Computed values

## tetragonal Zr₂Ni₂InSb (space group I4̄2d, tetragonal), (101) facet, a half layer of Ni termination above ZrSb
r2SCAN results
outer atoms move out from slab middle (Ni): -0.20 Å

## YAuSi (space group P63/mmc), (10-10) surface, ending in half a plane of Y over AuSi
r2SCAN results
outer atoms move out from slab middle (Y): -0.33 Å